First-principles data

Within DFT (r2SCAN), HgMg2Te5Zn2 in I-4m2, No. 119 (under 1.5 GPa pressure) is found to have a lowest ω_opt(Γ) (< 0 if imaginary) of 23.78 cm⁻¹, an orientationally averaged electronic relative permittivity εr,∞ of 7.152 and a polarization-averaged long-wavelength refractive index of 2.674. Cd3ClI2P in Pm, No. 6 was studied in MACE-MPA-0 (machine-learned potential), where its lowest ω_opt(Γ) (< 0 if imaginary) equals 29.44 cm⁻¹. Within DFT-PBEsol, PbInAsSe in R3m is found to have a lowest ω_opt(Γ) (< 0 if imaginary) of 14.86 cm⁻¹. Within DFT-PBEsol, MoNbW4 in C2/m, No. 12 is found to have a lowest ω_opt(Γ) (< 0 if imaginary) of 153.0 cm⁻¹. AsCdSbSi in I212121, No. 24 was studied in DFT-PBEsol, where its lowest ω_opt(Γ) (< 0 if imaginary) equals 34.78 cm⁻¹. Within HISS, MoO3 (molybdic oxide) in Cc, No. 9 is found to have a lowest ω_opt(Γ) (< 0 if imaginary) of 25.09 cm⁻¹. Pd2Ta in Cmcm, No. 63 was studied in DFT-PBEsol, where its lowest ω_opt(Γ) (< 0 if imaginary) equals 36.22 cm⁻¹. GeSrTi in P4/nmm, No. 129 (constrained to the SrMnGe lattice) was studied in SevenNet-0 (machine-learned potential), where its lowest ω_opt(Γ) (< 0 if imaginary) equals 56.79 cm⁻¹. Within MACE-MPA-0 (machine-learned potential), Co4FeGa in C2/m, No. 12 is found to have a lowest ω_opt(Γ) (< 0 if imaginary) of 69.79 cm⁻¹. Within PET-OMat-S (machine-learned potential), AlCaIr2Ta in I-4m2, No. 119 is found to have a lowest ω_opt(Γ) (< 0 if imaginary) of 115.8 cm⁻¹. Au2LaSn2 in P21/m, No. 11 was studied in DFT (r2SCAN), where its lowest ω_opt(Γ) (< 0 if imaginary) equals 26.48 cm⁻¹. Cu5Mn in Amm2, No. 38 was studied in PET-OMat-S (machine-learned potential) (remark: not the ground state), where its lowest ω_opt(Γ) (< 0 if imaginary) equals 94.37 cm⁻¹. Within hybrid DFT (HSE06), Ta5Ti3 in Im-3m, No. 229 (constrained to the Ta5W3 lattice) is found to have a lowest ω_opt(Γ) (< 0 if imaginary) of -114.6 cm⁻¹. Within DFT-PBEsol, Mg4NiTl in I422, No. 97 is found to have a lowest ω_opt(Γ) (< 0 if imaginary) of 67.31 cm⁻¹. Be2CdSe2Te2Zn in Pmm2, No. 25 was studied in DFT-PBEsol, where its lowest ω_opt(Γ) (< 0 if imaginary) equals 52.62 cm⁻¹. Within SOGGA, B2 InPd (+2.25% [111] uniaxial strain, lateral dimensions fixed) is found to have a lowest ω_opt(Γ) (< 0 if imaginary) of 130.2 cm⁻¹.